r²SCAN+D4 run on Si2H2S3 (space group P-421c) finished: lattice energy = 116.6 kJ mol⁻¹